DFT results

* alpha-IrSn4: PBEsol cell volume V 343.4 Å³, number of formula units Z 3, volume per atom 22.90 Å³
* CoAu2Sn4 (C2/m): PBEsol cell volume V (14 atoms) 296.0 Å³
* C8H12O4 (P-1, No. 2): r²SCAN+D3(BJ) cell volume V (Z = 1) 189.8 Å³
* sursassite (Al3H3Mn2O14Si3): MS2 cell volume V (50 atoms) 454.5 Å³
* CuO4Sn3 (P4mm, No. 99): rev-vdW-DF2 cell volume V (Z = 1) 134.0 Å³
* sodium hexafluorotitanate (P-62m, No. 189): PBEsol cell volume V (Z = 1) 94.62 Å³
* Zr(CO3)(OH)2 (P21, No. 4): r²SCAN cell volume V (18 atoms) 153.0 Å³
* hexagonal BiRb3: r²SCAN cell volume V (8 atoms) 396.0 Å³, volume per atom 49.50 Å³